| compound | symmetry | functional | result |
|---|---|---|---|
| B₂BaO₆Sn | No. 149 | r²SCAN | cell volume V (Z = 1) 130.3 Å³ |
| lanthanum palladium silicide (LaPd₆Si₄) | No. 187 | r²SCAN | cell volume V (Z = 1) 173.4 Å³ |
| CFN₂Y | No. 63 | PET-OMAD-S (machine-learned potential) | cell volume V 230.4 Å³; number of atoms in the cell 20 |
| Mg3CdZn2O6 | P3m1 | r²SCAN | cell volume V 150.0 Å³; number of formula units Z 1 |
| Zn2HgGe3As6 | C2 | HSEsol | cell volume V (24 atoms) 549.7 Å³; volume per atom 22.90 Å³ |
| B₂ClLaO₄ | No. 2 | MACE-MPA-0 (machine-learned potential) | cell volume V (Z = 2) 224.7 Å³ |
| ZrSi5C5Sn | P3m1 | GGA-PBEsol | cell volume V 156.2 Å³; number of atoms in the cell 12; volume per atom 13.01 Å³ |
| Pr₂O₂S (praseodymium oxysulphide) | No. 164 | GGA-PBEsol | cell volume V (5 atoms) 87.26 Å³ |